Simulation summary

TiO2 (P42/nmc, no. 137) was studied in PBE, where its ε∞ (isotropic average) equals 7.861, its n_avg (long-wavelength limit, mean over directions) equals 2.804 and its double refraction (ne − no) equals -0.479. In experiments on TiO2 (anatase, I41/amd), the refractive index is 2.5612 (at 589.3 nm). In experiments on TiO2 (rutile, P42/mnm), the electronic permittivity is 7.37 (weighted mean over directions) and the size of the birefringence is 0.287 (visible).